{"formula": "Zr Σ7(213̄0) GB + Au + Cu", "xc": "PBE", "EGB [J m-2]": -0.168, "solute segregation energy [eV per solute]": -0.975, "grain boundary excess length [Å]": 0.672}
{"formula": "C-containing Σ = 5 (310) CSL boundary in W", "xc": "PBE", "EGB [J m-2]": 0.749, "E_seg (weakest-bound solute) [eV]": -2.88, "grain boundary excess length [Å]": 0.380}